First-principles data

## P4N4Cl8 (K form)
r²SCAN+rVV10 results
mean Bader charge (P): 3.37 e
mean Bader charge (N): -2.14 e
mean Bader charge (Cl): -0.61 e

## Hf8CN4 [R-3m]
r2SCAN results
net magnetic moment: 0.00 μB/atom